Computed values

| Compound | Symmetry | System | Theory | Remark | Result |
|---|---|---|---|---|---|
| Cs2PaI5F | I4mm | - | r2SCAN+rVV10 | - | magnetization M 0.00 μ_B/atom |
| Ga8Te2Se3S3 | P1 | neutral tellurium-site vacancy (VTe) (site 2 of 2), 32-atom cell, from the pure elements | rev-vdW-DF2 | - | E_form 1.51 eV |
| Co4Pd5PtNi2 | P1 | P1 order with 40% unlike pairs | WC | - | magnetization M 0.90 μ_B/atom |
| Mg2Ru7O18 | P-1 | - | r2SCAN | - | largest sphere-integrated spin magnetic moment 1.16 μ_B |
| FeS6F2 | P-1 | - | r2SCAN+rVV10 | - | C45 -2.9 GPa; C46 -2.5 GPa; C56 -1.1 GPa |
| Cs3LiTi7O16 | P1 | hydrogen interstitial (H(i)), in the growth that favours it most | r2SCAN with HSE06 band edges | - | energy of defect formation with the Fermi level at the gap centre -0.19 eV |
| Y8P3SeS4 | R-3m | - | r2SCAN | metallic, and in good metals electrons carry most of the heat | B/G 1.53; longitudinal sound velocity vL 6.00 km s⁻¹; transverse wave speed cT 3.54 km s⁻¹; average speed of sound 3.93 km s⁻¹; θD 416 K; lower limit of lattice thermal conductivity 0.92 W m-1 K-1 |
| Al7Si | Fm-3m | - | r2SCAN | - | magnetization M 0.00 μ_B/atom |